Ba₂MnPuO₆ [Fm3̄m, #225] by r2SCAN+U → formation energy relative to the convex hull 22 meV atom⁻¹, ρ 7.58 g cm⁻³, SOC-corrected formation energy -3.020 eV/atom
MgHg2S3 [Cc] by HSE → me* 0.16 mₑ
Pu(OH)₂Cl [P2₁/m, #11] by r²SCAN → nearest-neighbour O–H distance 0.97 angstrom, nearest-neighbour Pu–O distance 2.40 angstrom, nearest-neighbour H–Cl distance 2.54 angstrom
Y₃SbAs₂ [Immm, #71], Mössbauer signal from 121Sb nuclei by r2SCAN+rVV10 → Sb isomer shift δ (vs. InSb) 1.43 mm/s, Sb quadrupole interaction eQV_zz 1.19 mm/s, EFG tensor eigenvalue Vzz for Sb -2.70 ×10²¹ V/m², Sb quadrupolar asymmetry parameter ηQ 0.39
Sc3NbMn8 [P1] by r²SCAN → maximum spin moment within an atomic sphere 3.47 Bohr magnetons
BiAl(BO₃)₂ [C2, #5], lithium interstitial by r²SCAN → interstitial lithium binding energy 0.55 eV, insertion voltage V_ins (one Li atom added) 0.55 V, ΔV on adding one Li atom 11.7 Å^3, net cell magnetic moment change ΔM for one added Li atom 1 Bohr magnetons
HfZr₂IrAg₂Al₃ [Amm2, #38] by r²SCAN → average Bader charge of Hf 1.59 e, average Bader charge of Zr 1.56 e, average Bader charge of Ir -4.17 e, average Bader charge of Ag -2.36 e, average Bader charge of Al 1.39 e
Amm2 BaTiO3(100) on Pnma BiCuS2(001) by r2SCAN+rVV10 → work of separation 0.59 J m⁻², closest atomic contact across the interface 1.93 angstrom, interfacial dipole -2.20 eV
amorphous Zr₃₃.₃₃O₆₆.₆₇ (at.%), substitutional bromine on the oxygen site, mean across sites by r²SCAN (remark: the same calculation in HSE06 failed its lab check; a learned potential made the glass) → charge-state transition level (+/0) referenced to the VBM 3.65 eV, acceptor ionization energy (0/-) 3.66 eV, charge-state transition level (+/-) referenced to the VBM 3.65 eV
MnCoPd2Ni2 [P2/m], +0.75% uniaxial strain along [010] by HISS (remark: doubtful: the cell isn't fully relaxed) → computed electronic band gap 0.0 eV
W₂B [I4/mcm, #140], hydrogen interstitial by r²SCAN → interstitial hydrogen binding energy -0.82 eV, ΔV on adding one H atom 2.3 Å^3, net cell magnetic moment change ΔM for one added H atom 0.00 Bohr magnetons
FeIrSe₃ [Cmc2₁, #36] by LDA → DOS within ~0.2 eV of EF 0.427 states/eV per atom
CaBi₂Te₄ [R3̄m, #166], hole carriers by r2SCAN + spin-orbit coupling (remark: The undoped crystal's own electrons and holes change the coefficient by 10 μV/K or more up to 10¹⁸ per cm³ at 300 K, up to 10¹⁹ at 600 K and up to 10²⁰ at 900 K, and the second set's often at heavier doping and lower temperature too. Those values, of which some even have their sign reversed, hang on the gap, and on giving electrons and holes the same relaxation time. r2SCAN usually makes a gap too narrow. HSE06 gives these bands a gap of 0.16 eV) → S at carrier concentration 1e+18 cm⁻³ and T = 900 K -47 μV K⁻¹, S at carrier concentration 1e+20 cm⁻³ and T = 900 K 144 μV K⁻¹, S at carrier concentration 1e+21 cm⁻³ and T = 900 K 75 μV K⁻¹
CuAgB₂S₂Se₂ [C2, #5] by GGA-PBEsol → polycrystalline longitudinal elastic wave velocity vl 5.289 km s⁻¹, speed of sound (shear waves, polycrystal) 2.574 km s⁻¹, ΘD (elastic) 341.1 K
LiAlSi₂O₆ [C2/c, #15], substitutional nickel on the lithium site, in the growth regime where the defect forms most readily by r2SCAN with HSE06 band edges (remark: further charges may be stable) → charge-state -3 formation energy (EF at the VB maximum) 20.86 eV
Ag₂LiAsTeSe₃ [P1, #1] by optB88-vdW (remark: doubtful: it includes the strain energy of another functional's geometry) → E_f -0.2 eV/atom